Calculated properties

MgGa3Ge [P4/nmm] by r²SCAN -> formation energy 0.1 eV/atom